{"compound": "monoclinic MnSb2S4", "space_group": "C2/m", "system": "(10-2) surface, ending in Sb over S, S, S and S, from the bulk band edges", "method": "r²SCAN+rVV10", "surface ionization energy [eV]": 4.5}
{"compound": "MgCO3", "space_group": "P321", "method": "r2SCAN", "remark": "signs depend on the cell's orientation", "ions' part of the Pockels coefficient (r11) [pm/V]": -0.15, "ions' part of the Pockels coefficient (r41) [pm/V]": 0.34}
{"compound": "Rh6Zn5As", "space_group": "Immm", "method": "r2SCAN", "interband ε2 (0.5 eV)": 27, "interband ε2 (0.75 eV)": 22, "interband ε2 (1 eV)": 20, "interband ε2 (1.25 eV)": 17, "interband ε2 (1.5 eV)": 18, "interband ε2 (2 eV)": 19}
{"compound": "LiGdCr2O8", "space_group": "I-4m2, #119", "method": "r2SCAN", "field gradient Vzz (Li) [×10²¹ V/m²]": 0.065, "field gradient's asymmetry (Li)": 0.00, "quadrupole coupling size (Li) [MHz]": 0.063, "highest NQR line (Li) [MHz]": 0.032, "field gradient Vzz (Gd) [×10²¹ V/m²]": 6.62, "field gradient's asymmetry (Gd)": 0.00}
{"compound": "Fe2Se3S (010) surface", "space_group": "Pm, #6", "system": "spin polarization neglected", "method": "r²SCAN+rVV10", "surface energy [J/m²]": 1.4}
{"compound": "Cu2C3N6H6Br2", "space_group": "P2_1/m, #11", "method": "r²SCAN+rVV10", "density [g/cm³]": 3.09, "energy above competing phases [meV/atom]": 50, "cohesive energy [eV/atom]": 4.32}
{"compound": "anti-ThCr2Si2-type Ce2BiO2", "space_group": "I4/mmm", "method": "r2SCAN", "unscreened plasma energy of free electrons [eV]": 3.36, "lowest plasmon [eV]": 9.96, "sunlight absorbed by an opaque piece [%]": 63, "daylight through a 10 nm film [%]": 56, "mean interband ε2 from 800 to 2500 nm": 5.1}
{"compound": "Sc2ZrAgO", "space_group": "P4/mmm", "method": "r2SCAN", "quadrupole coupling size (O) [MHz]": 0.111, "highest NQR line (O) [MHz]": 0.033}
{"compound": "CrOF3", "space_group": "P4_1, #76", "method": "r²SCAN+U", "magnetisation [T]": 0.20}
{"compound": "FeC4PH12Br4", "space_group": "F-43m, #216", "method": "r²SCAN+SOC", "magnetic anisotropy constant [MJ/m³]": -0.0057, "magnetic anisotropy energy [meV per magnetic atom]": -0.012}
{"compound": "La13Bi11O24Se12", "space_group": "Amm2, #38", "system": "gap: HSE06, wavelength: 633, pitch: 285, height: 316", "method": "r²SCAN with the gap of HSE06, with independent particles", "film's refractive index n at 633 nm": 2.73, "film's extinction coefficient k at 633 nm": 0.00}
{"compound": "Zr3Ga2 (110) surface", "space_group": "P4/mbm, #127", "system": "a half-occupied layer of Ga termination above Zr and, on the other side, a half-occupied layer of Ga termination above Zr2Ga2", "method": "r2SCAN", "mean surface energy [J/m²]": 2.04, "mean tensile surface stress averaged over directions [N/m]": 1.2}
{"compound": "NaScTi15O32", "space_group": "Pmm2, #25", "method": "B3LYP, of the electrons alone, at long wavelengths", "refractive index": 1.931, "birefringence": 0.734}
{"compound": "FeCoP", "space_group": "F-43m, #216", "method": "r2SCAN", "largest atomic moment [μB]": 1.73, "magnetisation [T]": 0.00, "size of the spin polarisation at Fermi level [%]": 0.00, "lead of parallel spins over the best other order [meV per magnetic atom]": -14}
{"compound": "CoO", "space_group": "Cmc2_1, #36", "method": "HSEsol", "remark": "doubtful: it relaxed to a cell whose proportions differ from the given one's by over 8%", "magnetic moment [μB per atom]": 0.0}
{"compound": "W5MoN6", "space_group": "P3m1, #156", "system": "Nb_W defect (site 5 of 5), 1/20 substitution", "method": "HSE06", "density of states within about 0.4 eV of the Fermi level [states/eV per atom]": 0.536}